Calculations on Cu_{Cd} in ordered Cd0.25Hg0.75S (space group I-42m) (substitution level 1/4) with DFT (r2SCAN) yield a calculated energy separation between the highest filled and lowest empty states of 0.000 eV. Calculations on V_{O}^{×} in SrPtPoO6 (space group P312) (27-atom supercell) with r²SCAN0 yield a calculated energy separation between the highest filled and lowest empty states of 2.250 eV. Calculations on O_{i}^{×} in ordered Mg0.125Cd0.5Zn0.375O (space group P3m1) (48-atom supercell) with BEEF-vdW yield a calculated energy separation between the highest filled and lowest empty states of 0.109 eV. With DD-r²SCANH, we obtain for P_{O} in ilmenite lithium niobate (substitution level 1/24) a calculated energy separation between the highest filled and lowest empty states of 2.971 eV, a total spin magnetic moment of the cell of 1 μ_B and a largest local spin magnetic moment μ_spin of 0.464 μ_B. With DFT-PBEsol, we obtain for Rh_{In}^{×} in Nb2Rh2InSb (space group I-42d) (24-atom supercell) (remark: doubtful: the moment doesn't fit the electron count, so bands are partly filled on this k-mesh) a calculated energy separation between the highest filled and lowest empty states of 0.000 eV. With HLE16, we obtain for V_{Al}^{×} in Ta2Ir2AlSb (space group Fdd2) (24-atom supercell) a calculated energy separation between the highest filled and lowest empty states of 0.000 eV. With hybrid DFT (HSE06), we obtain for La_{Mo} (site 2 of 2) in β′-molybdenum trioxide (space group P21/c) (substitution level 1/8) a calculated energy separation between the highest filled and lowest empty states of 1.753 eV, a total spin magnetic moment of the cell of 3 μ_B and a largest local spin magnetic moment μ_spin of 0.768 μ_B. Calculations on K2Hg2AsSb (space group P3m1) with hybrid DFT (HSE06) yield a calculated energy separation between the highest filled and lowest empty states of 0.048 eV. Calculations on Sn_{Cu} in AgCu2PS4 (space group Pmn21) (substitution level 1/8) with hybrid DFT (HSE06) yield a calculated energy separation between the highest filled and lowest empty states of 0.739 eV, a total spin magnetic moment of the cell of 1 μ_B and a largest local spin magnetic moment μ_spin of 0.205 μ_B. Calculations on NaBa4CuC2O10 (space group I-42m) with rev-vdW-DF2 yield a calculated energy separation between the highest filled and lowest empty states of 1.178 eV. Calculations on Ge substituting for S in orthorhombic AgCNS (space group Pnnm) (1 in 8) with hybrid DFT (HSE06) (remark: doubtful) yield a calculated energy separation between the highest filled and lowest empty states of 0.752 eV. With hybrid DFT (HSE06), we obtain for W_{V} in α-copper(II) orthovanadate (substitution level 1/4) a calculated energy separation between the highest filled and lowest empty states of 0.316 eV, a total spin magnetic moment of the cell of 5 μ_B and a largest local spin magnetic moment μ_spin of 0.752 μ_B. Calculations on Ta_{Te} in tellurium trioxide (space group R-3c) (25% Ta-doped) with RS-DDH yield a calculated energy separation between the highest filled and lowest empty states of 0.000 eV, a total spin magnetic moment of the cell of 1 μ_B and a largest local spin magnetic moment μ_spin of 0.149 μ_B. Calculations on Sb_{Se} in La2OSe2 (space group Ibam) (substitution level 1/12) with PBEsol+D3(BJ) yield a calculated energy separation between the highest filled and lowest empty states of 0.097 eV. With hybrid DFT (HSE06), we obtain for Cd_{Si} in hexagonal tungsten disilicide (space group P6222) (substitution level 1/18) a calculated energy separation between the highest filled and lowest empty states of 0.000 eV. Calculations on Ni_{Pb} in galena (lead sulfide) (substitution level 1/16) with BLYP yield a calculated energy separation between the highest filled and lowest empty states of 0.079 eV.